NiBi3 (P2_1/m) by r²SCAN+rVV10 => Ni-3d N(EF) per eV per Ni atom 0.37, Bi-6s N(EF) per eV per Bi atom 0.027, Bi-6p N(EF) per eV per Bi atom 0.41
Y2Pd8As (P4/mmm) by r²SCAN => Y-4d N(EF) per eV per Y atom 0.14, Pd-4d N(EF) per eV per Pd atom 0.11, As-4s N(EF) per eV per As atom 0.015, As-4p N(EF) per eV per As atom 0.44
Ti4CBi2N (P-3m1) by r²SCAN => Ti-3d N(EF) per eV per Ti atom 1.00, C-2p N(EF) per eV per C atom 0.058, Bi-6s N(EF) per eV per Bi atom 0.020, Bi-6p N(EF) per eV per Bi atom 0.37, N-2p N(EF) per eV per N atom 0.061
Ba2Mg3In (R-3m) by r²SCAN => Ba-5d N(EF) per eV per Ba atom 1.22, In-5s N(EF) per eV per In atom 0.035, In-5p N(EF) per eV per In atom 0.61